Computed values

[DFT-r2SCAN] Cs12Ag2S5 (I4/mmm): magnetic moment = 0.00 μ_B/atom
[DFT-r2SCAN] BaGeRuO6 (P312): magnetic moment = 0.00 μ_B/atom
[DFT-r2SCAN] Ta2Mn3Si (P63/mmc): magnetic moment = 0.00 μ_B/atom
[r2SCAN+rVV10] VW3Se5Te3 (P3m1): magnetic moment = 0.11 μ_B/atom